When LaPd4CuIn2 (space group R-3m, no. 166) is calculated with r2SCAN, the R at λ = 450 nm is 47 %, the R at λ = 550 nm is 54 %, the R at λ = 633 nm is 60 % and the R at λ = 650 nm is 63 %.

When Sr5VN5 (space group Pbcm, no. 57) is calculated with r2SCAN, the mean Bader effective charge QB of Sr is 1.42 e, the mean Bader effective charge QB of V is 1.88 e and the mean Bader effective charge QB of N is -1.79 e.

When wolframite-type scandium tantalate is calculated with G0W0 from r2SCAN (with r2SCAN's spin-orbit coupling added), the computed direct bandgap Eg,dir (G0W0 with SOC) is 6.35 eV and the computed minimum direct gap minus fundamental gap from G0W0 with spin-orbit coupling is 0.00 eV.

We ran r2SCAN on TbTc2 (space group P6_3/mmc, no. 194) and found that its optical dielectric constant (real part, 633 nm) is -7.4 and its imaginary permittivity ε″ at 633 nm is 30.